Formula & Symmetry & Functional & Result \\
\hline
tetragonal Ga$_{3}$LaRu & I4mm & PBEsol & unit cell volume (Z = 2) 194.0 Å³ \\
monoclinic MnO$_{8}$Ti$_{3}$ & Cm & HSE06 & volume of the unit cell 274.9 Å³; number of formula units Z 2 \\
tetragonal cadmium diarsenide (CdAs$_{2}$) & P4$_{3}$2$_{1}$2 & r2SCAN & unit cell volume 658.8 Å³; number of atoms in the cell 24; volume per atom 27.45 Å³ \\
monoclinic Cu$_{2}$Ga$_{2}$S$_{3}$Te & C2 & HSE06 & volume of the conventional unit cell 334.1 Å³; number of atoms in the cell 16 \\
rhombohedral Mo$_{2}$TaTi$_{2}$ & R-3m & r²SCAN+rVV10 & unit-cell volume (hexagonal axes, Z = 3) 244.2 Å³; volume per atom 16.28 Å³ \\
orthorhombic LiNi$_{2}$Sb$_{3}$Sc$_{3}$ & Imm2 & r2SCAN & cell volume 347.0 Å³; number of atoms in the cell 18 \\
rhombohedral Cd$_{3}$NpO$_{6}$ & R-3 & r2SCAN & conventional cell volume (hexagonal axes, Z = 6) 861.6 Å³; volume per atom 14.36 Å³ \\
tetragonal NiPt$_{2}$ & I4/mmm & r2SCAN & unit cell volume 83.22 Å³; number of formula units Z 2; volume per atom 13.87 Å³ \\
fluorite titania & - & LDA+U & unit cell volume (12 atoms) 106.6 Å³; volume per atom 8.887 Å³ \\
YSc2S3 & P-3m1 & SevenNet-0 (machine-learned potential) & conventional cell volume 114.3 Å³; number of atoms in the cell 6 \\
triclinic GaHgI$_{4}$ & P-1 & PET-MAD-S 1.6+D3(BJ) (machine-learned potential) & volume of the unit cell 460.8 Å³; number of formula units Z 2 \\
tetragonal NbRuZr & I4mm & mBEEF & cell volume 104.8 Å³; number of atoms in the cell 6 \\
orthorhombic B$_{2}$Fe$_{2}$V & Pmm2 & r2SCAN & volume of the unit cell (10 atoms) 93.00 Å³ \\
triclinic Ca$_{35}$N$_{12}$PtTe$_{18}$ & P1 & r²SCAN+rVV10 & unit cell volume (66 atoms) 1608 Å³ \\
orthorhombic AlCoCuHf & Pmm2 & r2SCAN & cell volume 57.13 Å³; number of formula units Z 1 \\
La2NiSb & Pnma & r2SCAN & unit cell volume (16 atoms) 446.0 Å³; volume per atom 27.87 Å³ \\